Simulation summary

Calculations on NaLiO2 (space group P-6m2) with r2SCAN+D3(BJ)-ATM yield a unit-cell volume of 42.95 Å³ and a number of formula units Z of 1. Calculations on BaSc2As2 (space group I4/mmm) with GGA-PBEsol yield a conventional cell volume (10 atoms) of 257.7 Å³. Calculations on Sr24Sb7(BO3)8As (space group P-3m1) with r2SCANh yield a unit cell volume of 1335 Å³ and a number of atoms in the cell of 64. Calculations on Rb2YF5 (space group Pnma) with r²SCAN yield a unit cell volume (32 atoms) of 568.3 Å³.